First-principles data

Within r2SCAN+rVV10, monoclinic NbOBr2 (No. 8) is found to have a unit-cell volume (Z = 4) of 361.8 Å³ and a volume per atom of 22.61 Å³.